Computed values

triclinic Sr<sub>2</sub>WN<sub>3</sub> [P-1] by r2SCAN+SOC (remark: The undoped crystal's own electrons and holes change the coefficient by 10 μV/K or more up to 10¹⁹ per cm³ at 900 K, and the second set's often at heavier doping and lower temperature too. Those values, of which some even have their sign reversed, hang on the gap, and on giving electrons and holes the same relaxation time. r2SCAN usually makes a gap too narrow. HSE06 gives these bands a gap of 1.71 eV) → undoped thermopower at 600 K with ∇T along the direction of best electrical conduction -988 μV/K, undoped thermopower at 900 K with ∇T along the direction of best electrical conduction -696 μV/K, intrinsic S at T = 600 K along the principal axis with the second-largest σ -651 μV/K, intrinsic S at T = 900 K along the principal axis with the second-largest σ -511 μV/K, undoped Seebeck coefficient along the third-best conducting direction at 600 K -849 μV/K, undoped Seebeck coefficient along the third-best conducting direction at 900 K -620 μV/K
trigonal SrZn<sub>2</sub>P<sub>2</sub> [P-3m1] by r2SCAN+SOC (remark: The undoped crystal's own electrons and holes change the coefficient by 10 μV/K or more up to 10¹⁸ per cm³ at 900 K, and the second set's often at heavier doping and lower temperature too. Those values hang on the gap, and on giving electrons and holes the same relaxation time. r2SCAN usually makes a gap too narrow. HSE06 gives these bands a gap of 1.45 eV) → Seebeck coefficient S<sub>a</sub> of the undoped material at 600 K -259 μV/K, Seebeck coefficient S<sub>a</sub> of the undoped material at 900 K -223 μV/K, Seebeck coefficient S<sub>c</sub> of the undoped material at 600 K 459 μV/K, Seebeck coefficient S<sub>c</sub> of the undoped material at 900 K 419 μV/K
orthorhombic RuSbAs [Pmn2<sub>1</sub>] by r2SCAN+SOC (remark: The undoped crystal's own electrons and holes change the coefficient by 10 μV/K or more up to 10¹⁹ per cm³ at 600 K and up to 10²⁰ at 900 K, and the second set's often at heavier doping and lower temperature too. Those values hang on the gap, and on giving electrons and holes the same relaxation time. r2SCAN usually makes a gap too narrow. HSE06 gives these bands a gap of 0.72 eV) → Seebeck coefficient S<sub>a</sub> of the undoped material at 300 K 126 μV/K, Seebeck coefficient S<sub>a</sub> of the undoped material at 600 K 33 μV/K, Seebeck coefficient S<sub>a</sub> of the undoped material at 900 K -22 μV/K, intrinsic Seebeck coefficient along the b axis at 300 K -67 μV/K, intrinsic Seebeck coefficient along the b axis at 600 K -21 μV/K, intrinsic Seebeck coefficient along the b axis at 900 K -19 μV/K
monoclinic CaCuScSe<sub>3</sub> [P2<sub>1</sub>/m] by HSE06+SOC → undoped thermopower at 600 K with ∇T along the direction of best electrical conduction 40 μV/K, undoped thermopower at 900 K with ∇T along the direction of best electrical conduction 6 μV/K, intrinsic S at T = 600 K along the principal axis with the second-largest σ -949 μV/K, intrinsic S at T = 900 K along the principal axis with the second-largest σ -691 μV/K, undoped Seebeck coefficient along the third-best conducting direction at 600 K 836 μV/K, undoped Seebeck coefficient along the third-best conducting direction at 900 K 694 μV/K
monoclinic InTeS [P2<sub>1</sub>/c] by r2SCAN+SOC (remark: The undoped crystal's own electrons and holes change the coefficient by 10 μV/K or more up to 10¹⁹ per cm³ at 300 K, up to 10²⁰ at 600 K and up to 10²⁰ at 900 K, and the second set's often at heavier doping and lower temperature too. Those values hang on the gap, and on giving electrons and holes the same relaxation time. r2SCAN usually makes a gap too narrow. HSE06 gives these bands a gap of 0.46 eV) → S (undoped, 300 K) 25 μV/K, S (undoped, 600 K) 33 μV/K, S (undoped, 900 K) 21 μV/K
Sr2AlSiP [P21/m] by r2SCAN+SOC (remark: The undoped crystal's own electrons and holes change the coefficient by 10 μV/K or more up to 10¹⁸ per cm³ at 600 K and up to 10¹⁹ at 900 K, and the second set's often at heavier doping and lower temperature too. Those values hang on the gap, and on giving electrons and holes the same relaxation time. r2SCAN usually makes a gap too narrow. HSE06 gives these bands a gap of 0.73 eV) → S (undoped, 300 K) 150 μV/K, S (undoped, 600 K) 86 μV/K, S (undoped, 900 K) 56 μV/K
Hf2Pt2InSb [I-42d] by r2SCAN+SOC (remark: The undoped crystal's own electrons and holes change the coefficient by 10 μV/K or more up to 10¹⁸ per cm³ at 900 K, and the second set's often at heavier doping and lower temperature too. Those values hang on the gap, and on giving electrons and holes the same relaxation time. HSE06 gives these bands a gap of 1.10 eV) → Seebeck coefficient S<sub>a</sub> of the undoped material at 600 K 28 μV/K, Seebeck coefficient S<sub>a</sub> of the undoped material at 900 K -24 μV/K, Seebeck coefficient S<sub>c</sub> of the undoped material at 600 K -48 μV/K, Seebeck coefficient S<sub>c</sub> of the undoped material at 900 K -43 μV/K
monoclinic Hg<sub>2</sub>As<sub>3</sub>Br [C2/c] by r2SCAN+SOC (remark: The undoped crystal's own electrons and holes change the coefficient by 10 μV/K or more up to 10¹⁸ per cm³ at 900 K, and the second set's often at heavier doping and lower temperature too. Those values hang on the gap, and on giving electrons and holes the same relaxation time. r2SCAN usually makes a gap too narrow. HSE06 gives these bands a gap of 1.45 eV) → undoped thermopower at 600 K with ∇T along the direction of best electrical conduction -412 μV/K, undoped thermopower at 900 K with ∇T along the direction of best electrical conduction -309 μV/K, intrinsic S at T = 600 K along the principal axis with the second-largest σ -518 μV/K, intrinsic S at T = 900 K along the principal axis with the second-largest σ -357 μV/K, undoped Seebeck coefficient along the third-best conducting direction at 600 K -183 μV/K, undoped Seebeck coefficient along the third-best conducting direction at 900 K -152 μV/K
monoclinic Zr<sub>2</sub>TiSe<sub>6</sub> [C2/m] by r2SCAN+SOC (remark: The undoped crystal's own electrons and holes change the coefficient by 10 μV/K or more up to 10¹⁹ per cm³ at 300 K, up to 10²⁰ at 600 K and up to 10²⁰ at 900 K, and the second set's often at heavier doping and lower temperature too. Those values hang on the gap, and on giving electrons and holes the same relaxation time. r2SCAN usually makes a gap too narrow. HSE06 gives these bands a gap of 0.47 eV) → undoped thermopower at 300 K with ∇T along the direction of best electrical conduction 12 μV/K, undoped thermopower at 600 K with ∇T along the direction of best electrical conduction -28 μV/K, undoped thermopower at 900 K with ∇T along the direction of best electrical conduction -28 μV/K, intrinsic S at T = 300 K along the principal axis with the second-largest σ 138 μV/K, intrinsic S at T = 600 K along the principal axis with the second-largest σ 89 μV/K, intrinsic S at T = 900 K along the principal axis with the second-largest σ 76 μV/K
YCuHfS4 [Imma] by r2SCAN+SOC (remark: The undoped crystal's own electrons and holes change the coefficient by 10 μV/K or more up to 10¹⁹ per cm³ at 600 K and up to 10²⁰ at 900 K, and the second set's often at heavier doping and lower temperature too. Those values, of which some even have their sign reversed, hang on the gap, and on giving electrons and holes the same relaxation time. r2SCAN usually makes a gap too narrow. HSE06 gives these bands a gap of 0.99 eV) → S (undoped, 300 K) -159 μV/K, S (undoped, 600 K) -104 μV/K, S (undoped, 900 K) -88 μV/K
orthorhombic Ca<sub>2</sub>BiIrO<sub>8</sub> [Cmmm] by HSE06+SOC (remark: The electrons are so heavy that they may hop rather than move in bands, which the calculation assumes) → Seebeck coefficient S<sub>a</sub> of the undoped material at 600 K 847 μV/K, Seebeck coefficient S<sub>a</sub> of the undoped material at 900 K 612 μV/K, intrinsic Seebeck coefficient along the b axis at 600 K -119 μV/K, intrinsic Seebeck coefficient along the b axis at 900 K -28 μV/K, Seebeck coefficient S<sub>c</sub> of the undoped material at 600 K 808 μV/K, Seebeck coefficient S<sub>c</sub> of the undoped material at 900 K 629 μV/K
orthorhombic SrCu<sub>2</sub>SiSe<sub>4</sub> [I222] by r2SCAN+SOC (remark: The undoped crystal's own electrons and holes change the coefficient by 10 μV/K or more up to 10¹⁸ per cm³ at 900 K, and the second set's often at heavier doping and lower temperature too. Those values hang on the gap, and on giving electrons and holes the same relaxation time. r2SCAN usually makes a gap too narrow. HSE06 gives these bands a gap of 1.31 eV) → Seebeck coefficient S<sub>c</sub> of the undoped material at 300 K -275 μV/K, Seebeck coefficient S<sub>c</sub> of the undoped material at 600 K -174 μV/K, Seebeck coefficient S<sub>c</sub> of the undoped material at 900 K -137 μV/K
DyCuPb [P63mc] by HSE → S (undoped, 300 K) -11 μV/K, S (undoped, 600 K) -20 μV/K, S (undoped, 900 K) -26 μV/K
trigonal Li<sub>3</sub>YBi<sub>2</sub> [P-3m1] by HSE06+SOC → Seebeck coefficient S<sub>a</sub> of the undoped material at 300 K -31 μV/K, Seebeck coefficient S<sub>a</sub> of the undoped material at 600 K -46 μV/K, Seebeck coefficient S<sub>a</sub> of the undoped material at 900 K -50 μV/K, Seebeck coefficient S<sub>c</sub> of the undoped material at 300 K 1 μV/K, Seebeck coefficient S<sub>c</sub> of the undoped material at 600 K 14 μV/K, Seebeck coefficient S<sub>c</sub> of the undoped material at 900 K 29 μV/K
monoclinic Sc<sub>2</sub>SnTe<sub>4</sub> [C2/m] by HSE06+SOC → undoped thermopower at 300 K with ∇T along the direction of best electrical conduction -222 μV/K, undoped thermopower at 600 K with ∇T along the direction of best electrical conduction -139 μV/K, undoped thermopower at 900 K with ∇T along the direction of best electrical conduction -104 μV/K, intrinsic S at T = 300 K along the principal axis with the second-largest σ -62 μV/K, intrinsic S at T = 600 K along the principal axis with the second-largest σ -28 μV/K, intrinsic S at T = 900 K along the principal axis with the second-largest σ -8 μV/K
hexagonal SnNb<sub>3</sub>S<sub>6</sub> [P6<sub>3</sub>22] by r2SCAN+SOC (remark: The undoped crystal's own electrons and holes change the coefficient by 10 μV/K or more up to 10²¹ per cm³ at 300 K, up to 10²¹ at 600 K and up to 10²¹ at 900 K, and the second set's often at heavier doping and lower temperature too. Those values hang on the overlap, and on giving electrons and holes the same relaxation time. r2SCAN can close a real gap. HSE06 gives these bands no gap) → S (undoped, 300 K) 14 μV/K, S (undoped, 600 K) 28 μV/K, S (undoped, 900 K) 39 μV/K
orthorhombic ZnP [Pbca] by r2SCAN+SOC (remark: The undoped crystal's own electrons and holes change the coefficient by 10 μV/K or more up to 10¹⁸ per cm³ at 900 K, and the second set's often at heavier doping and lower temperature too. Those values hang on the gap, and on giving electrons and holes the same relaxation time. r2SCAN usually makes a gap too narrow. HSE06 gives these bands a gap of 1.41 eV) → Seebeck coefficient S<sub>a</sub> of the undoped material at 600 K -68 μV/K, Seebeck coefficient S<sub>a</sub> of the undoped material at 900 K -44 μV/K, intrinsic Seebeck coefficient along the b axis at 600 K -533 μV/K, intrinsic Seebeck coefficient along the b axis at 900 K -372 μV/K, Seebeck coefficient S<sub>c</sub> of the undoped material at 600 K 97 μV/K, Seebeck coefficient S<sub>c</sub> of the undoped material at 900 K 83 μV/K
B6C [R-3m] by r2SCAN+SOC (remark: The undoped crystal's own electrons and holes change the coefficient by 10 μV/K or more up to 10²¹ per cm³ at 300 K, up to 10²¹ at 600 K and up to 10²¹ at 900 K, and the second set's often at heavier doping and lower temperature too. Those values hang on the overlap, and on giving electrons and holes the same relaxation time. r2SCAN can close a real gap) → Seebeck coefficient S<sub>a</sub> of the undoped material at 300 K 23 μV/K, Seebeck coefficient S<sub>a</sub> of the undoped material at 600 K 15 μV/K, Seebeck coefficient S<sub>a</sub> of the undoped material at 900 K 6 μV/K, Seebeck coefficient S<sub>c</sub> of the undoped material at 300 K 113 μV/K, Seebeck coefficient S<sub>c</sub> of the undoped material at 600 K 135 μV/K, Seebeck coefficient S<sub>c</sub> of the undoped material at 900 K 133 μV/K
orthorhombic Ge<sub>3</sub>Te<sub>2</sub>Se [Pmmn] by r2SCAN+SOC (remark: The undoped crystal's own electrons and holes change the coefficient by 10 μV/K or more up to 10¹⁹ per cm³ at 600 K and up to 10²⁰ at 900 K, and the second set's often at heavier doping and lower temperature too. Those values hang on the gap, and on giving electrons and holes the same relaxation time. r2SCAN usually makes a gap too narrow. HSE06 gives these bands a gap of 0.44 eV) → Seebeck coefficient S<sub>a</sub> of the undoped material at 300 K 276 μV/K
trigonal HfCu<sub>2</sub>P<sub>2</sub> [P-3m1] by r2SCAN+SOC (remark: The undoped crystal's own electrons and holes change the coefficient by 10 μV/K or more up to 10²¹ per cm³ at 300 K, up to 10²¹ at 600 K and up to 10²¹ at 900 K, and the second set's often at heavier doping and lower temperature too. Those values, of which some even have their sign reversed, hang on the overlap, and on giving electrons and holes the same relaxation time. r2SCAN can close a real gap) → Seebeck coefficient S<sub>a</sub> of the undoped material at 300 K 1 μV/K, Seebeck coefficient S<sub>a</sub> of the undoped material at 600 K 3 μV/K, Seebeck coefficient S<sub>a</sub> of the undoped material at 900 K 6 μV/K, Seebeck coefficient S<sub>c</sub> of the undoped material at 300 K -9 μV/K, Seebeck coefficient S<sub>c</sub> of the undoped material at 600 K -15 μV/K, Seebeck coefficient S<sub>c</sub> of the undoped material at 900 K -18 μV/K
monoclinic Cu<sub>2</sub>Ga<sub>2</sub>Se<sub>3</sub>S [C2] by r2SCAN+SOC (remark: The undoped crystal's own electrons and holes change the coefficient by 10 μV/K or more up to 10¹⁸ per cm³ at 900 K, and the second set's often at heavier doping and lower temperature too. Those values hang on the gap, and on giving electrons and holes the same relaxation time. r2SCAN usually makes a gap too narrow. HSE06 gives these bands a gap of 1.51 eV) → S (undoped, 600 K) -444 μV/K, S (undoped, 900 K) -295 μV/K
rhombohedral hafnium(IV) selenide (HfSe<sub>2</sub>) [R-3m] by HSE06+SOC → S (undoped, 600 K) 2 μV/K, S (undoped, 900 K) -46 μV/K
orthorhombic Cu<sub>2</sub>CdSiTe<sub>2</sub>Se<sub>2</sub> [Fmm2] by HSE06+SOC → Seebeck coefficient S<sub>a</sub> of the undoped material at 600 K -301 μV/K, Seebeck coefficient S<sub>a</sub> of the undoped material at 900 K -222 μV/K, intrinsic Seebeck coefficient along the b axis at 600 K -750 μV/K, intrinsic Seebeck coefficient along the b axis at 900 K -503 μV/K, Seebeck coefficient S<sub>c</sub> of the undoped material at 600 K -493 μV/K, Seebeck coefficient S<sub>c</sub> of the undoped material at 900 K -355 μV/K
hexagonal ErAgSi [P-62m] by HSE → Seebeck coefficient S<sub>a</sub> of the undoped material at 300 K -5 μV/K, Seebeck coefficient S<sub>a</sub> of the undoped material at 600 K -1 μV/K, Seebeck coefficient S<sub>a</sub> of the undoped material at 900 K 8 μV/K, Seebeck coefficient S<sub>c</sub> of the undoped material at 300 K -26 μV/K, Seebeck coefficient S<sub>c</sub> of the undoped material at 600 K -30 μV/K, Seebeck coefficient S<sub>c</sub> of the undoped material at 900 K -27 μV/K